Calculations on Ni₄Sb₄Ti₃ [I4̄2m] with DFT-r2SCAN (remark: signs depend on the cell's orientation) yield a piezoelectric modulus d14 of -5.6 pC/N and a piezoelectric modulus d36 of -5.4 pC/N.
With r2SCAN+rVV10, we obtain for Br₂GdO₂Y [P4mm] an O 2p PDOS per atom integrated over occupied states of 4.8, an oxygen 2p band centre (filled states only, valence band top at zero) of -1.99 eV, a Br 4p PDOS per atom integrated over occupied states of 5.4 and a bromine 4p band centre (filled states only, valence band top at zero) of -1.47 eV.